## SnAsN3 (P21)
HSE results
computed E_gap: 2.96 eV

## monoclinic K3Bi2InS6 (C2/m, No. 12)
r²SCAN+rVV10 shifted to the HSE06 gap results
computed absorption edge offset above E_g: 0.52 eV
absorption threshold for vertical transitions at α = 10 μm⁻¹: 3.19 eV
direct optical absorption coefficient α at λ = 589 nm: 0.00 per μm
ideal solar cell efficiency for a 0.5 μm thick absorber with direct absorption only: 4.1 %

## rhombohedral BaSrPdAl (R3m, No. 160)
r²SCAN+rVV10 results
interband part of Im ε(ω) at a photon energy of 3 eV: 3.2
interband part of Im ε(ω) at a photon energy of 5 eV: 2.5

## monoclinic Sr2Pd2Sb (C2/c, No. 15)
r²SCAN+rVV10 results
shear modulus G: 26.8 GPa
Young modulus: 70.6 GPa
Poisson ratio: 0.32
calculated density: 6.86 g cm⁻³
bulk modulus: 63.8 GPa
universal elastic anisotropy index: 0.18